Simulation summary

TiHf2NbO8 (space group Cmm2, no. 35) was studied in rSCAN (remark: another spin order may be lower), where its total spin moment per formula unit equals 1.01 μB. Within r2SCAN+U+rVV10, W2Tc2O13 (space group C2) is found to have a total spin moment of 0.00 μB per formula unit. V5Ru6In (space group Immm, no. 71) was studied in r2SCAN meta-GGA, where its total magnetic moment per formula unit equals 3.5 μB. CrRh2S4 (space group Fd-3m, no. 227) was studied in SCAN+rVV10, where its net magnetic moment equals 0.00 μB per formula unit. PdInPb (space group F-43m) was studied in r2SCAN meta-GGA, where its total magnetic moment per formula unit equals 0.00 μB. Within BEEF-vdW, rock salt nickel monoxide (remark: in its own antiferromagnetic order) is found to have a total magnetic moment per formula unit of 0.00 μB. Within r2SCAN meta-GGA, LiAlSi2O6 (space group P2_1, no. 4) is found to have a magnetic moment of 0.00 μB per formula unit. Within r2SCAN meta-GGA, Sc3NiIn2 (space group P4/mmm, no. 123) (remark: another spin order may be lower) is found to have a total magnetic moment of 0.57 μB/formula unit. Within DFT (PBEsol), Co3Ag2Cu (space group C2/m, no. 12) (remark: another spin order may be lower) is found to have a total magnetic moment per formula unit of 4.9 μB. EuIr2Si2 (space group I4/mmm, no. 139) was studied in optB86b-vdW, where its magnetic moment equals 6.74 μB per formula unit. CoAg4Sn (space group C2/m, no. 12) was studied in PBEsol+SOC (remark: another spin order may be lower), where its magnetic moment equals 1.51 μB/formula unit. TlLuO2Cl2 (space group P2_1/m, no. 11) was studied in r2SCAN+rVV10, where its magnetic moment equals 0.00 μB per formula unit.